At the r²SCAN+rVV10 level, SrAu₂N₂H₆ in C2/m shows an energy above hull (E_hull) of 85 meV atom⁻¹, a cohesive energy of 3.40 eV per atom, a D(EF) of 0.008 per eV per atom, a bare electronic specific heat coefficient γ of 0.21 mJ/(mol K²), a mass per unit volume of 5.95 g/cc and a ΔEf with SOC of -0.372 eV per atom.
According to DFT (r2SCAN), amorphous Co65Fe22Nb13 (remark: a learned potential made the glass; some cells are partly ordered) has a vibrational entropy at 300 K of 3.68 k_B per atom and a zero-point energy of 35.1 meV atom⁻¹.
At the DFT (r2SCAN) level, Ni₂CoMo in Cmcm shows an energy above hull (E_hull) of 71 meV atom⁻¹, a cohesive energy of 4.88 eV per atom, a D(EF) of 0.74 per eV per atom, a bare electronic specific heat coefficient γ of 6.92 mJ/(mol K²) and a mass per unit volume of 9.75 g/cc.
At the DFT (PBEsol) level, CdIn2S4 in I-4 shows a lowest optical phonon frequency at Γ (imaginary shown as negative) of 71.07 1/cm, a mean coefficient of linear thermal expansion at T = 300 K of 8.301 ppm/K, an average Grüneisen parameter at 300 K of 0.495, an isobaric heat capacity at 300 K of 161.07 J/(mol K) and a third-law entropy at 298.15 K of 240.52 J/(mol K). Experiment gives CdIn2S4 (Fd-3m) a heat capacity of 166.8 J/(mol K) (300 K). Experiment gives CdIn2S4 (spinel, Fd-3m) a linear thermal expansion coefficient of 8.4 10⁻⁶/K (298 K) and a standard entropy of 242.1 J/(mol K) (298 K, heat capacity integration).
According to first-order quasi-harmonic phonons in HSE06 (with r²SCAN's k-mesh correction), RhSmO₃ in Pnma has an average linear thermal expansion coefficient at 300 K (HSE06) of 6.7 ppm/K, an average linear CTE (300–1000 K, HSE06) of 8.0 ppm/K, a HSE06-calculated mean Grüneisen constant at 300 K of 1.51, a (∂P/∂T)_V at 300 K (HSE06) of 4.10 MPa/K, a KR (300 K, HSE06) of 200.8 GPa and an isobaric molar heat capacity at 300 K using the HSE06 hybrid functional of 97.5 J/(mol K).
At the r²SCAN, quasi-harmonic to first order, at constant pressure, with the electrons' part, if any level, MgAl2Nb4O10 in Pnnm shows a heat capacity at constant pressure at 300 K (r2SCAN) of 299 J/(mol K).
At the r²SCAN+rVV10 level, GaSbO₃ in R-3 shows a Cv (T = 50 K) of 15.0 J/(mol K), a Cv (T = 100 K) of 39.5 J/(mol K), a Cv (T = 200 K) of 75.5 J/(mol K), a Cv (T = 298 K) of 95.0 J/(mol K), a Cv (T = 600 K) of 115.5 J/(mol K) and a Cv (T = 1000 K) of 121.0 J/(mol K).
According to DFT (r2SCAN), Sc2PdIn8 in P4/mmm has an energy above hull (E_hull) of 8 meV atom⁻¹, a cohesive energy of 3.27 eV per atom, a D(EF) of 0.38 per eV per atom, a bare electronic specific heat coefficient γ of 9.9 mJ/(mol K²) and a mass per unit volume of 7.52 g/cc.